Computed values

formula & space group & system & theory & remark & m_e* [m₀] \\
\hline
In3N7Sc4 & I4/mmm & under an applied pressure of 12 GPa & LDA & doubtful: the gap is so narrow that the bands may be inverted & 0.27 \\